First-principles data

Calculations on Th3Ir2Ga2 (Immm) with r²SCAN yield a cell volume (Z = 2) of 324.5 Å³. Calculations on Pd2CdIn (Fm-3m) with r²SCAN yield a conventional cell volume of 274.4 Å³ and a number of formula units Z of 4.